Calculated properties

* Ga2P3O9F3 (P63/m): r2SCAN meta-GGA heat capacity at constant volume (50 K) 48 J/(mol K), heat capacity at constant volume (100 K) 119 J/(mol K), heat capacity at constant volume (200 K) 216 J/(mol K), heat capacity at constant volume (298 K) 277 J/(mol K), heat capacity at constant volume (600 K) 364 J/(mol K), heat capacity at constant volume (1000 K) 400 J/(mol K)
* rhombohedral Ca3MoO6 (R-3, No. 148): r2SCAN meta-GGA heat capacity at constant volume (50 K) 21 J/(mol K), heat capacity at constant volume (100 K) 74 J/(mol K), heat capacity at constant volume (200 K) 155 J/(mol K), heat capacity at constant volume (298 K) 195 J/(mol K), heat capacity at constant volume (600 K) 233 J/(mol K), heat capacity at constant volume (1000 K) 243 J/(mol K)
* hexagonal Ta5S8 (P63/mmc, No. 194): r2SCAN meta-GGA heat capacity at constant volume (50 K) 53 J/(mol K), heat capacity at constant volume (100 K) 138 J/(mol K), heat capacity at constant volume (200 K) 244 J/(mol K), heat capacity at constant volume (298 K) 283 J/(mol K), heat capacity at constant volume (600 K) 313 J/(mol K), heat capacity at constant volume (1000 K) 320 J/(mol K)
* monoclinic holmium pentaphosphide (HoP5) (P21/m, No. 11): r2SCAN meta-GGA heat capacity at constant volume (50 K) 26.4 J/(mol K), heat capacity at constant volume (100 K) 63.0 J/(mol K), heat capacity at constant volume (200 K) 107.4 J/(mol K), heat capacity at constant volume (298 K) 126.6 J/(mol K), heat capacity at constant volume (600 K) 143.4 J/(mol K), heat capacity at constant volume (1000 K) 147.0 J/(mol K)
* cubic CoNi3Si8 (Pm-3m, No. 221): r2SCAN meta-GGA heat capacity at constant volume (50 K) 20 J/(mol K), heat capacity at constant volume (100 K) 90 J/(mol K), heat capacity at constant volume (200 K) 204 J/(mol K), heat capacity at constant volume (298 K) 250 J/(mol K), heat capacity at constant volume (600 K) 286 J/(mol K), heat capacity at constant volume (1000 K) 294 J/(mol K)
* monoclinic Fe3O2(PO4)2 (P21/c, No. 14): r²SCAN+U heat capacity at constant volume (50 K) 33 J/(mol K), heat capacity at constant volume (100 K) 98 J/(mol K), heat capacity at constant volume (200 K) 196 J/(mol K), heat capacity at constant volume (298 K) 253 J/(mol K), heat capacity at constant volume (600 K) 328 J/(mol K), heat capacity at constant volume (1000 K) 356 J/(mol K)
* rhombohedral Sr3ScIrO6 (R-3c, No. 167): r2SCAN meta-GGA heat capacity at constant volume (50 K) 36 J/(mol K), heat capacity at constant volume (100 K) 103 J/(mol K), heat capacity at constant volume (200 K) 186 J/(mol K), heat capacity at constant volume (298 K) 224 J/(mol K), heat capacity at constant volume (600 K) 260 J/(mol K), heat capacity at constant volume (1000 K) 268 J/(mol K)
* Y3Sc2Al3O12 garnet: r2SCAN meta-GGA heat capacity at constant volume (50 K) 30 J/(mol K), heat capacity at constant volume (100 K) 118 J/(mol K), heat capacity at constant volume (200 K) 274 J/(mol K), heat capacity at constant volume (298 K) 360 J/(mol K), heat capacity at constant volume (600 K) 454 J/(mol K), heat capacity at constant volume (1000 K) 482 J/(mol K)
* NaCdVO4 (Cmcm): r2SCAN meta-GGA heat capacity at constant volume (50 K) 30.8 J/(mol K), heat capacity at constant volume (100 K) 70.7 J/(mol K), heat capacity at constant volume (200 K) 114.8 J/(mol K), heat capacity at constant volume (298 K) 135.8 J/(mol K), heat capacity at constant volume (600 K) 161.0 J/(mol K), heat capacity at constant volume (1000 K) 169.4 J/(mol K)
* alpha-Ga4GeO8: r2SCAN meta-GGA heat capacity at constant volume (50 K) 23 J/(mol K), heat capacity at constant volume (100 K) 83 J/(mol K), heat capacity at constant volume (200 K) 178 J/(mol K), heat capacity at constant volume (298 K) 234 J/(mol K), heat capacity at constant volume (600 K) 295 J/(mol K), heat capacity at constant volume (1000 K) 313 J/(mol K)
* tetragonal Ta4NiP (P4/mcc, No. 124): r2SCAN meta-GGA heat capacity at constant volume (50 K) 39.6 J/(mol K), heat capacity at constant volume (100 K) 89.4 J/(mol K), heat capacity at constant volume (200 K) 127.2 J/(mol K), heat capacity at constant volume (298 K) 138.6 J/(mol K), heat capacity at constant volume (600 K) 147.0 J/(mol K), heat capacity at constant volume (1000 K) 148.8 J/(mol K)
* NdRh3B (Pm-3m): r2SCAN meta-GGA heat capacity at constant volume (50 K) 35.0 J/(mol K), heat capacity at constant volume (100 K) 74.0 J/(mol K), heat capacity at constant volume (200 K) 100.0 J/(mol K), heat capacity at constant volume (298 K) 111.0 J/(mol K), heat capacity at constant volume (600 K) 120.5 J/(mol K), heat capacity at constant volume (1000 K) 123.0 J/(mol K)